Simulation summary

G-phase Al₁₂Mn, dilute solid solution of tellurium / r²SCAN (remark: it replaces Al; with a chemical potential of 0.0 eV for the replaced atom) / heat of solution from its element 1.31 eV
Bi₂BrLaO₄ [P4/mmm, #123] / r²SCAN / lowest optical phonon at the zone centre (negative if imaginary) 53.08 cm⁻¹
HfTiNi4 [F-43m] / r²SCAN / reflectance (450 nm) 57 % / reflectance (550 nm) 67 % / reflectance (633 nm) 70 % / reflectance (650 nm) 71 %
GeIrRuZn [F4̄3m, #216] / r²SCAN / absorption of a small sphere in water (400 to 700 nm) 14 μm²/μm³ / absorption of a small sphere in water (700 to 1350 nm) 11 μm²/μm³
Cd₂CsH₈K₃ [P3̄m1, #164] / r2SCAN shifted to the HSE06 gap / onset of direct absorption at 1 per μm 3.70 eV / theoretical onset above band gap 0.03 eV / onset of direct absorption at 10 per μm 4.46 eV / direct absorption at 589 nm 0.00 per μm / efficiency of an ideal solar cell 0.5 μm thick by direct absorption 0.5 %
MgPd₅ [Cmmm, #65], +1.2% equibiaxial strain in (001) / PBEsol / lowest optical phonon at the zone centre (negative if imaginary) 120.5 cm⁻¹
Sb6O7(SO4)2 [Ccc2] / r²SCAN / electron Frohlich coupling 4.00 / electron polaron binding 194 meV / electron polaron mass 3.0 m_e / hole Frohlich coupling 13.7 / mean longitudinal polar phonon 46 meV
Au₄Pt [I4/m, #87], -1.5% equibiaxial strain in (100) / PBEsol / density of states within about 0.2 eV of the Fermi level 0.327 states/eV per atom / energy relative to the unstrained cell 3.222 meV/atom / mean in-plane stress, positive in tension -2.179 GPa